Calculated properties

Task: estimate the DFT (r2SCAN) result for SrYbSi4N7 [P63mc, #186].
Answer: first-neighbor distance r(Si–N) 1.70 Å, first-neighbor distance r(Yb–N) 2.27 Å and first-neighbor distance r(Sr–N) 2.93 Å

Task: estimate the DFT (r2SCAN) result for Rh3IrZn2 [P4/mmm, #123].
Answer: first-neighbor distance r(Rh–Zn) 2.59 Å and first-neighbor distance r(Rh–Ir) 2.68 Å

Q: What does DFT (r2SCAN) give for ZrTi3Zn8 [P3m1, #156]?
A: The dNN(Zn–Zn) is 2.47 Å, the first-neighbor distance r(Ti–Zn) is 2.91 Å and the first-neighbor distance r(Zr–Zn) is 2.97 Å.

Q: What does DFT (r2SCAN) give for SrAl3AmO7 [Cmm2, #35]?
A: The first-neighbor distance r(Al–O) is 1.73 Å, the first-neighbor distance r(Am–O) is 2.32 Å and the first-neighbor distance r(Sr–O) is 2.55 Å.

Task: estimate the r²SCAN+rVV10 result for Y3Te2Se [I4/mmm, #139].
Answer: first-neighbor distance r(Y–Se) 2.73 Å and first-neighbor distance r(Y–Te) 3.02 Å

Task: estimate the r²SCAN+rVV10 result for SrY2Te4 [Cmcm].
Answer: first-neighbor distance r(Y–Te) 2.99 Å and first-neighbor distance r(Sr–Te) 3.25 Å

Task: estimate the DFT (r2SCAN) result for LaYO3 [Imma, #74].
Answer: first-neighbor distance r(Y–O) 2.23 Å and first-neighbor distance r(La–O) 2.32 Å

Task: estimate the r²SCAN+rVV10 result for Fr2EuH4 [I4/mmm, #139].
Answer: first-neighbor distance r(Eu–H) 2.37 Å and first-neighbor distance r(Fr–H) 3.14 Å

Task: estimate the r²SCAN+rVV10 result for Rb4Y3USe8 [R-3m, #166].
Answer: first-neighbor distance r(Y–Se) 2.89 Å, first-neighbor distance r(U–Se) 2.95 Å and first-neighbor distance r(Rb–Se) 3.38 Å

Q: What does r²SCAN+rVV10 give for ZnRe2O8·4H2O [P-1, #2]?
A: The first-neighbor distance r(O–H) is 0.98 Å, the first-neighbor distance r(Re–O) is 1.72 Å and the first-neighbor distance r(Zn–O) is 2.05 Å.

Task: estimate the DFT (r2SCAN) result for ScCoSi2 [Cmcm, #63].
Answer: first-neighbor distance r(Co–Si) 2.32 Å and first-neighbor distance r(Sc–Co) 2.58 Å

Task: estimate the DFT (r2SCAN) result for VRuRhIr [Pmmm, #47].
Answer: first-neighbor distance r(Rh–Ir) 2.67 Å and first-neighbor distance r(V–Ru) 2.67 Å

Q: What does r²SCAN+rVV10 give for Se [C2/c, #15]?
A: The dNN(Se–Se) is 2.28 Å.

Q: What does r²SCAN+rVV10 give for gamma-GeSe [P63mc]?
A: The first-neighbor distance r(Ge–Se) is 2.55 Å.

Q: What does r²SCAN+rVV10 give for Rb2CaZnAs2 [Ibam, #72]?
A: The first-neighbor distance r(Zn–As) is 2.64 Å, the first-neighbor distance r(Ca–As) is 2.89 Å and the first-neighbor distance r(Rb–As) is 3.35 Å.

Task: estimate the r²SCAN+U result for FeAu2F8 [P21/c, #14].
Answer: first-neighbor distance r(Au–F) 1.94 Å and first-neighbor distance r(Fe–F) 1.95 Å

Task: estimate the DFT (r2SCAN) result for NaV3(PO4)3 [Ima2, #46].
Answer: first-neighbor distance r(P–O) 1.51 Å, first-neighbor distance r(V–O) 2.00 Å and first-neighbor distance r(Na–O) 2.55 Å

Q: What does r²SCAN+U+rVV10 give for FeScO2Cl2 [Pmm2]?
A: The first-neighbor distance r(Fe–O) is 2.01 Å, the first-neighbor distance r(Sc–O) is 2.03 Å, the first-neighbor distance r(Fe–Cl) is 2.39 Å and the first-neighbor distance r(Sc–Cl) is 2.49 Å.

Q: What does DFT (r2SCAN) give for AgIrF7 [Pnma, #62]?
A: The first-neighbor distance r(Ir–F) is 1.83 Å and the first-neighbor distance r(Ag–F) is 2.03 Å.

Task: estimate the DFT (r2SCAN) result for Fe4CoIrSi2 [P-4m2, #115].
Answer: first-neighbor distance r(Fe–Co) 2.41 Å, dNN(Fe–Fe) 2.41 Å, first-neighbor distance r(Fe–Si) 2.43 Å and first-neighbor distance r(Ir–Si) 2.49 Å

Q: What does DFT (r2SCAN) give for La2TiIr4Si3 [P-4m2]?
A: The first-neighbor distance r(Ir–Si) is 2.43 Å, the first-neighbor distance r(Ti–Ir) is 2.53 Å and the first-neighbor distance r(La–Ir) is 3.17 Å.

Task: estimate the r²SCAN+rVV10 result for CsNa2Sn2Cl7 [Imm2, #44].
Answer: first-neighbor distance r(Sn–Cl) 2.59 Å, first-neighbor distance r(Na–Cl) 2.78 Å and first-neighbor distance r(Cs–Cl) 3.80 Å

Task: estimate the r²SCAN+rVV10 result for MnNbTe2 [Cmce].
Answer: first-neighbor distance r(Mn–Te) 2.61 Å and first-neighbor distance r(Mn–Nb) 2.69 Å

Q: What does r²SCAN+U give for Mg30CoSnO32 [P4/mmm, #123]?
A: The first-neighbor distance r(Mg–O) is 1.95 Å, the first-neighbor distance r(Co–O) is 1.96 Å and the first-neighbor distance r(Sn–O) is 2.28 Å.

Q: What does r²SCAN+rVV10 give for BaSn2Te3 [Pmc21, #26]?
A: The first-neighbor distance r(Sn–Te) is 2.92 Å and the first-neighbor distance r(Ba–Te) is 3.49 Å.

Task: estimate the DFT (r2SCAN) result for Rb3LiZn2F8 [P-3m1, #164].
Answer: first-neighbor distance r(Zn–F) 1.85 Å, first-neighbor distance r(Li–F) 2.10 Å and first-neighbor distance r(Rb–F) 2.64 Å

Task: estimate the r²SCAN+U+rVV10 result for K3NaCr2Br9 [P-3m1, #164].
Answer: first-neighbor distance r(Cr–Br) 2.51 Å, first-neighbor distance r(Na–Br) 2.78 Å and first-neighbor distance r(K–Br) 3.68 Å

Task: estimate the DFT (r2SCAN) result for Ba2AuIn12 [P4/nbm].
Answer: dNN(In–In) 2.86 Å, first-neighbor distance r(Au–In) 2.88 Å and first-neighbor distance r(Ba–In) 3.65 Å

Q: What does DFT (r2SCAN) give for NaPbInF6 [P42nm, #102]?
A: The first-neighbor distance r(In–F) is 2.08 Å, the first-neighbor distance r(Na–F) is 2.30 Å and the first-neighbor distance r(Pb–F) is 2.40 Å.

Task: estimate the DFT (r2SCAN) result for BaCeGeO5 [C2/c, #15].
Answer: first-neighbor distance r(Ge–O) 1.77 Å, first-neighbor distance r(Ce–O) 2.11 Å and first-neighbor distance r(Ba–O) 2.59 Å

Task: estimate the r²SCAN+rVV10 result for Cs4PoO4 [P-1, #2].
Answer: first-neighbor distance r(Po–O) 2.02 Å and first-neighbor distance r(Cs–O) 2.92 Å

Task: estimate the DFT (r2SCAN) result for Ca2Ag3Zn4 [Fmmm].
Answer: dNN(Zn–Zn) 2.63 Å, dNN(Ag–Ag) 2.70 Å and first-neighbor distance r(Ca–Zn) 3.12 Å